First-principles data

According to r2SCAN, Hf5Ga2Bi (I4/mcm) has a CIE L* of 73, a CIELAB a* (+ red, − green) of 2, a CIELAB b* of 3 and a C* (CIELAB color) of 3.
At the HSE06 level, C(O) in WO3 (P-42_1m, no. 113) (4e (0.24, 0.74, 0.51)) (remark: further charges may be stable; The perfect crystal gains by a distortion that a defect or a carrier set off in another calculation, so it is probably unstable at 0 K, and these numbers are for the undistorted form) shows a (+1/0) donor level above the valence band of 2.47 eV and a (+1/0) donor level below the conduction band of 0.01 eV.
At the r2SCAN with HSE06's shift level, non-crystalline In9As29Sb10Se52 (remark: a learned potential made the glass) shows a refractive index at a wavelength of 1550 nm of 3.140.
According to r2SCAN+rVV10, TlNpSnBr6 (P-31c) has a calculated band gap E_g of 1.9 eV.
According to r2SCAN with spin–orbit coupling, electrons in HgCd3Te4 (I-42m) (remark: The undoped crystal's own electrons and holes change the coefficient by 10 μV/K or more up to 10¹⁸ per cm³ at 900 K, and the second set's often at heavier doping and lower temperature too. Those values hang on the gap, and on giving electrons and holes the same relaxation time. r2SCAN usually makes a gap too narrow. HSE06 gives these bands a gap of 0.87 eV) has a peak thermoelectric power factor per relaxation time at 300 K of 0.89 ×10¹⁰ W/(m K² s), a peak thermoelectric power factor per relaxation time at 600 K of 2.5 ×10¹⁰ W/(m K² s) and a peak thermoelectric power factor per relaxation time at 900 K of 4.7 ×10¹⁰ W/(m K² s).
At the PBEsol level, In2Ga3AlAs6 (P1) shows an energy relative to the C222 ordering of -1.303 meV per atom.
At the r2SCAN level, BaSrHf2O6 (I-42m) (remark: has imaginary modes) shows a phonon ω_min (imaginary modes negative) of -35 1/cm and a phonon cutoff frequency of 818 1/cm.
At the r2SCAN level, Ni2NdSi2 (I4/mmm, no. 139) shows an elastic stiffness constant C11 of 249 GPa, an elastic stiffness constant C12 of 70.6 GPa, an elastic stiffness constant C13 of 96.1 GPa, an elastic stiffness constant C33 of 204 GPa, an elastic stiffness constant C44 of 89.7 GPa and an elastic stiffness constant C66 of 59.2 GPa.